Computed values

crystal  symmetry  functional  result
LaNiZn2  Cmcm  r²SCAN  mean Bader basin volume (La) 22.2 Å³; mean Bader basin volume (Ni) 16.0 Å³; mean Bader basin volume (Zn) 17.7 Å³
Sr4CaAu5  P4/mmm  r²SCAN  mean Bader basin volume (Sr) 19.4 Å³; mean Bader basin volume (Ca) 13.9 Å³; mean Bader basin volume (Au) 35.2 Å³
Cu3ZrSe4  Amm2  r²SCAN  mean Bader basin volume (Cu) 14.5 Å³; mean Bader basin volume (Zr) 13.7 Å³; mean Bader basin volume (Se) 27.3 Å³
Sc4PTeSe2  P2/m  r²SCAN  mean Bader basin volume (Sc) 11.5 Å³; mean Bader basin volume (P) 28.8 Å³; mean Bader basin volume (Te) 34.8 Å³; mean Bader basin volume (Se) 30.3 Å³
Ca2Sn2Bi3  C2/m  r2SCAN+rVV10  mean Bader basin volume (Ca) 15.7 Å³; mean Bader basin volume (Sn) 35.2 Å³; mean Bader basin volume (Bi) 41.4 Å³
Ca2Cu3AlSi4  P-4m2  r²SCAN  mean Bader basin volume (Ca) 12.9 Å³; mean Bader basin volume (Cu) 15.7 Å³; mean Bader basin volume (Al) 7.3 Å³; mean Bader basin volume (Si) 21.1 Å³
Zr5SnGe2  I4/mcm  r²SCAN  mean Bader basin volume (Zr) 17.7 Å³; mean Bader basin volume (Sn) 31.0 Å³; mean Bader basin volume (Ge) 23.4 Å³
CuNiCoS4  Imma  r²SCAN  mean Bader basin volume (Cu) 13.3 Å³; mean Bader basin volume (Ni) 9.2 Å³; mean Bader basin volume (Co) 8.9 Å³; mean Bader basin volume (S) 18.8 Å³
Tl2CdU2Se6  C2/m  r2SCAN+rVV10  mean Bader basin volume (Tl) 31.9 Å³; mean Bader basin volume (Cd) 18.7 Å³; mean Bader basin volume (U) 20.7 Å³; mean Bader basin volume (Se) 34.1 Å³
Ca6Si2NH  P2_1/c  r²SCAN  mean Bader basin volume (Ca) 15.1 Å³; mean Bader basin volume (Si) 49.6 Å³; mean Bader basin volume (N) 18.2 Å³; mean Bader basin volume (H) 13.3 Å³
aluminium cyclohexaphosphate (aluminum metaphosphate)  -  r²SCAN  mean Bader basin volume (Al) 3.1 Å³; mean Bader basin volume (P) 2.8 Å³; mean Bader basin volume (O) 16.2 Å³
MoO(SO4)  P-1  r2SCAN+U  mean Bader basin volume (Mo) 11.3 Å³; mean Bader basin volume (S) 3.4 Å³; mean Bader basin volume (O) 14.7 Å³
Ba5Sr6  Immm  r²SCAN  mean Bader basin volume (Ba) 59.3 Å³; mean Bader basin volume (Sr) 66.2 Å³
CeIr2P2  P4/nmm  r²SCAN  mean Bader basin volume (Ce) 18.1 Å³; mean Bader basin volume (Ir) 18.3 Å³; mean Bader basin volume (P) 14.0 Å³
Zr3Rh2Ag  P4/mmm  r²SCAN  mean Bader basin volume (Zr) 14.4 Å³; mean Bader basin volume (Rh) 22.2 Å³; mean Bader basin volume (Ag) 23.2 Å³
Cu3Rh3S8  R-3m  r²SCAN  mean Bader basin volume (Cu) 12.5 Å³; mean Bader basin volume (Rh) 13.6 Å³; mean Bader basin volume (S) 19.6 Å³